Simulation summary

When Cu₂CoSiO₅ [C2/m, monoclinic] (double counting: fixed, bands: r2scan, kelvin: 600) is calculated with r²SCAN+DMFT at 600 K with a fixed double counting, paramagnetic, the DMFT spectral gap in the paramagnetic state is 2.04 eV, the maximum persistent local moment μ_loc (one Cartesian component, paramagnetic DMFT) is 2.81 μB and the largest instantaneous local magnetic moment along one axis from DMFT is 2.84 μB.
We ran r²SCAN+DMFT at 600 K with a fixed double counting, paramagnetic on NiPd₆Cu₇ [R3̄, rhombohedral] (double counting: fixed, bands: r2scan, kelvin: 600) and found that its DMFT spectral gap in the paramagnetic state is 0.0 eV, its maximum persistent local moment μ_loc (one Cartesian component, paramagnetic DMFT) is 0.60 μB and its largest instantaneous local magnetic moment along one axis from DMFT is 0.97 μB.
When La2Fe3CoGe4 [C222] (double counting: fixed, bands: r2scan, kelvin: 600) is calculated with r²SCAN+DMFT at 600 K with a fixed double counting, paramagnetic, the DMFT spectral gap in the paramagnetic state is 0.0 eV, the maximum persistent local moment μ_loc (one Cartesian component, paramagnetic DMFT) is 0.90 μB and the largest instantaneous local magnetic moment along one axis from DMFT is 2.03 μB.
We ran PBEsol+DMFT at 600 K with a fixed double counting, paramagnetic on WRu₃ [P6̄m2, hexagonal] and found that its DMFT spectral gap in the paramagnetic state is 0.0 eV, its mass enhancement m*/m from DFT+DMFT is 1.13, its γ_DMFT per f.u. is 11.0 mJ/(mol K²), its DMFT local moment μ_loc (instantaneous) is 1.576 μB and its long-time local moment from DMFT is 0.11 μB.
When Mn₄CoSiB₂ [I4/mcm, tetragonal] (double counting: fixed, kelvin: 600) is calculated with r²SCAN+DMFT at 600 K with a fixed double counting, paramagnetic, the DMFT spectral gap in the paramagnetic state is 0.0 eV and the largest instantaneous local magnetic moment along one axis from DMFT is 2.17 μB.
When Y₆Co₃Ni [Cm, monoclinic] (double counting: fixed, bands: r2scan, kelvin: 600) is calculated with r²SCAN+DMFT at 600 K with a fixed double counting, paramagnetic, the DMFT spectral gap in the paramagnetic state is 0.0 eV, the mass enhancement m*/m from DFT+DMFT is 1.14, the γ_DMFT per f.u. is 25.0 mJ/(mol K²), the maximum persistent local moment μ_loc (one Cartesian component, paramagnetic DMFT) is 0.18 μB and the largest instantaneous local magnetic moment along one axis from DMFT is 1.40 μB.
When RuO3 [R-3c] (double counting: following, bands: pbesol, kelvin: 600) is calculated with PBEsol+DMFT at 600 K, paramagnetic, the DMFT spectral gap in the paramagnetic state is 0.0 eV, the mass enhancement m*/m from DFT+DMFT is 1.25, the γ_DMFT per f.u. is 9.5 mJ/(mol K²), the maximum persistent local moment μ_loc (one Cartesian component, paramagnetic DMFT) is 0.34 μB and the largest instantaneous local magnetic moment along one axis from DMFT is 1.71 μB.
We ran r²SCAN+DMFT at 600 K with a fixed double counting, paramagnetic on TiCrC₂ [P6₃/mmc, hexagonal] and found that its DMFT spectral gap in the paramagnetic state is 0.0 eV, its mass enhancement m*/m from DFT+DMFT is 1.12, its γ_DMFT per f.u. is 1.0 mJ/(mol K²), its largest instantaneous local magnetic moment along one axis from DMFT is 1.85 μB and its maximum persistent local moment μ_loc (one Cartesian component, paramagnetic DMFT) is 0.07 μB.
When Ti4Fe3RuRh3Sn4 [P-43m] (double counting: fixed, bands: r2scan, kelvin: 600) is calculated with r²SCAN+DMFT at 600 K with a fixed double counting, paramagnetic, the DMFT spectral gap in the paramagnetic state is 0.0 eV, the maximum persistent local moment μ_loc (one Cartesian component, paramagnetic DMFT) is 0.74 μB and the largest instantaneous local magnetic moment along one axis from DMFT is 1.80 μB.
When orthorhombic YNiO₃ (double counting: following, bands: pbesol, kelvin: 600) is calculated with PBEsol+DMFT at 600 K, paramagnetic, the DMFT spectral gap in the paramagnetic state is 0.9 eV, the maximum persistent local moment μ_loc (one Cartesian component, paramagnetic DMFT) is 1.58 μB and the largest instantaneous local magnetic moment along one axis from DMFT is 1.74 μB.
When MnCo₅Al₄ [P4/mmm, tetragonal] is calculated with r²SCAN+DMFT at 600 K with a fixed double counting, paramagnetic, the DMFT spectral gap in the paramagnetic state is 0.0 eV, the largest instantaneous local magnetic moment along one axis from DMFT is 3.54 μB and the maximum persistent local moment μ_loc (one Cartesian component, paramagnetic DMFT) is 3.33 μB.
When YMn4C4 [I4/m] (double counting: fixed, bands: r2scan, kelvin: 600) is calculated with r²SCAN+DMFT at 600 K with a fixed double counting, paramagnetic, the DMFT spectral gap in the paramagnetic state is 0.0 eV, the mass enhancement m*/m from DFT+DMFT is 1.37, the γ_DMFT per f.u. is 25.0 mJ/(mol K²), the maximum persistent local moment μ_loc (one Cartesian component, paramagnetic DMFT) is 0.32 μB and the largest instantaneous local magnetic moment along one axis from DMFT is 1.90 μB.
We ran r²SCAN+DMFT at 600 K with a fixed double counting, paramagnetic on Nb₁₂CrGa₅C₆ [Amm2, orthorhombic] and found that its DMFT spectral gap in the paramagnetic state is 0.0 eV, its DMFT local moment μ_loc (instantaneous) is 3.01 μB and its long-time local moment from DMFT is 2.30 μB.
We ran PBEsol+DMFT at 600 K with a fixed double counting, paramagnetic on LiNi₈Si₂ [Immm, orthorhombic] (double counting: fixed, bands: pbesol, kelvin: 600) and found that its DMFT spectral gap in the paramagnetic state is 0.0 eV, its mass enhancement m*/m from DFT+DMFT is 1.45, its γ_DMFT per f.u. is 24.2 mJ/(mol K²), its maximum persistent local moment μ_loc (one Cartesian component, paramagnetic DMFT) is 0.14 μB and its largest instantaneous local magnetic moment along one axis from DMFT is 1.00 μB.
We ran r²SCAN+DMFT at 600 K with a fixed double counting, paramagnetic on LaFe₅P₃ [Pnma, orthorhombic] and found that its DMFT spectral gap in the paramagnetic state is 0.0 eV, its largest instantaneous local magnetic moment along one axis from DMFT is 2.13 μB and its maximum persistent local moment μ_loc (one Cartesian component, paramagnetic DMFT) is 1.22 μB.
When MoSi [P4/nmm, tetragonal] is calculated with r²SCAN+DMFT at 600 K with a fixed double counting, paramagnetic, the DMFT spectral gap in the paramagnetic state is 0.0 eV, the mass enhancement m*/m from DFT+DMFT is 1.08, the γ_DMFT per f.u. is 1.4 mJ/(mol K²), the largest instantaneous local magnetic moment along one axis from DMFT is 1.70 μB and the maximum persistent local moment μ_loc (one Cartesian component, paramagnetic DMFT) is 0.05 μB.